According to r²SCAN, Hf4Fe4Sn3Sb (P-43m) has a unit cell volume of 237.8 Å³ and a number of formula units Z of 1.
According to HSE06, La4Ga2Al4SnGe (Imm2) has a volume of the unit cell of 594.4 Å³ and a number of atoms in the cell of 24.
At the r²SCAN level, Nd2ThPt2 (Pnnm) shows a cell volume V (Z = 4) of 546.4 Å³.
At the r²SCAN level, CsKO (Cmcm) shows a cell volume V (12 atoms) of 305.2 Å³.
At the EAM (force field) level, CoPt2Ni (Pmmm) shows a conventional cell volume (4 atoms) of 51.00 Å³ and a volume per atom of 12.75 Å³.
According to r²SCAN, SnGeP2 (I-42d) has a cell volume of 363.4 Å³ and a number of formula units Z of 4.
At the r2SCAN+U level, Na2Ni3O5 (C2/m) shows a unit cell volume (Z = 2) of 191.6 Å³.
At the r2SCAN+rVV10 level, Ni2TaAl (Fm-3m) shows a conventional cell volume of 207.5 Å³ and a number of formula units Z of 4.
At the PBEsol level, Sr2TiSnO6 (P4/mmm) shows a unit-cell volume of 126.1 Å³ and a number of formula units Z of 1.
At the r²SCAN level, NaScBe4P4 (P-3m1) shows a unit cell volume (Z = 1) of 151.5 Å³ and a volume per atom of 15.15 Å³.
At the PBE level, Li2CoSn (F-43m) shows a conventional cell volume (16 atoms) of 233.8 Å³.
According to PET-OMat-S (machine-learned potential), zincblende zinc sulphide has a unit cell volume of 161.6 Å³ and a number of formula units Z of 4.
At the r²SCAN level, Ge2SnN4 (R3m) shows a cell volume (hexagonal axes, Z = 6) of 463.2 Å³.
According to PBEsol, PbSrInSbO6 (F-43m) has a unit-cell volume of 544.0 Å³ and a number of formula units Z of 4.
According to HISS, BaCu2InS4 (I222) has a unit cell volume (Z = 2) of 354.7 Å³.
According to PBEsol, V2SiN2S2 (P-6m2) has a unit-cell volume (7 atoms) of 79.36 Å³ and a volume per atom of 11.34 Å³.
According to GFN1-xTB (tight binding), γ-copper iodide has a cell volume of 237.4 Å³, a number of formula units Z of 4 and a volume per atom of 29.68 Å³.
According to PBEsol, niobium(V) oxide (Nb2O5) (Pbam) has a conventional cell volume of 236.5 Å³ and a number of formula units Z of 2.
According to r2SCAN+rVV10, RbAs (P21/c) has a unit cell volume of 534.4 Å³ and a number of formula units Z of 8.
At the r²SCAN level, YZrNi4Ga2 (P-6m2) shows a cell volume V of 122.0 Å³, a number of formula units Z of 1 and a volume per atom of 15.25 Å³.
According to LDA, AlBN2 (Cm) has a unit-cell volume (Z = 2) of 70.49 Å³.
At the SevenNet-0 (machine-learned potential) level, Sc2AlN3 (P-3m1) shows a unit-cell volume (Z = 1) of 62.79 Å³.
According to HSE06, CoPtPd2 (Pmmm) has a unit cell volume (Z = 1) of 58.46 Å³ and a volume per atom of 14.62 Å³.
According to r²SCAN, SrCu4Ge2 (Cmmm) has a unit cell volume of 232.7 Å³, a number of atoms in the cell of 14 and a volume per atom of 16.62 Å³.
According to HISS+SOC, Ru2PtGa4 (I4/mmm) has a volume of the unit cell of 208.8 Å³ and a number of atoms in the cell of 14.
At the HSE06+D3(BJ) level, 1T-niobium diselenide shows a unit cell volume (3 atoms) of 59.68 Å³.
At the vdW-DF2 level, WMo (I41/amd) shows a unit cell volume of 270.6 Å³, a number of formula units Z of 8 and a volume per atom of 16.91 Å³.
At the SevenNet-0+D3(BJ) (machine-learned potential) level, NaBiHf2O6 (P4/mmm) shows a unit-cell volume of 136.1 Å³ and a number of formula units Z of 1.
According to PBEsol, YAlN2 (P3m1) has a unit cell volume (4 atoms) of 56.34 Å³.
According to r²SCAN, Nb3C (Pmmn) has a volume of the unit cell of 122.3 Å³ and a number of atoms in the cell of 8.
According to PET-OMat-S (machine-learned potential), WSiC2 (P3m1) has a unit cell volume of 93.37 Å³, a number of formula units Z of 2 and a volume per atom of 11.67 Å³.
According to r2SCAN+rVV10, FeV2O4 (Fd-3m) has a unit-cell volume of 583.0 Å³ and a number of atoms in the cell of 56.